Simulation summary

MgCd3TeSe3 (space group R3m)
functional: PBE0-1/3
unit cell volume (hexagonal axes): 709.8 Å³
number of atoms in the cell: 24
volume per atom: 29.57 Å³

Ca6Mg2CN (space group P4/mmm)
functional: BLYP
conventional cell volume (10 atoms): 269.2 Å³

InGa4AlSb6 (indium gallium aluminum antimonide) (space group Cm)
functional: LDA
unit cell volume: 692.2 Å³
number of formula units Z: 2

YZr2Cu intermetallic (space group P4mm)
functional: GGA-PBEsol
unit cell volume: 85.14 Å³
number of atoms in the cell: 4
volume per atom: 21.28 Å³

RaPoF6 (space group R-3m)
functional: r²SCAN
unit cell volume (hexagonal axes, 24 atoms): 417.4 Å³

Ge18SnSi (space group Cm)
functional: LDA
unit cell volume: 907.9 Å³
number of formula units Z: 2

Cs3CuS2 (cesium copper sulfide) (space group R-3c)
functional: r²SCAN
cell volume V (hexagonal axes): 1410 Å³
number of formula units Z: 6
volume per atom: 39.16 Å³

LiCo(CO3)2 (space group R-3)
functional: r2SCAN+U
volume of the conventional unit cell (hexagonal axes, Z = 3): 255.6 Å³

SnGeSi6 (space group P3m1)
functional: HSE06
cell volume: 176.3 Å³
number of atoms in the cell: 8

ScAlN2 (space group R-3m)
functional: RPBE
unit cell volume (hexagonal axes): 121.7 Å³
number of formula units Z: 3

LiCuSe (space group P63/mmc)
functional: SevenNet-l3i5 (machine-learned potential)
conventional cell volume (6 atoms): 102.4 Å³

Y6Rh2Al5ZnGe4 (space group Amm2)
functional: r²SCAN
unit cell volume (36 atoms): 707.5 Å³

YSc2AlN4 (yttrium scandium aluminum nitride) (space group C2/m)
functional: MACE-MPA-0 (machine-learned potential)
volume of the conventional unit cell (Z = 2): 186.3 Å³

TiNbMo (space group I4mm)
functional: r²SCAN
unit cell volume (Z = 2): 100.2 Å³

YFeIn intermetallic (space group C2/m)
functional: HSE06
remark: doubtful: it relaxed to a cell whose proportions differ from the given one's by over 8%
unit cell volume: 274.4 Å³
number of formula units Z: 4

W2GeSi3 (space group P2/m)
functional: PET-OMat-S (machine-learned potential)
unit cell volume: 169.2 Å³
number of formula units Z: 2
volume per atom: 14.10 Å³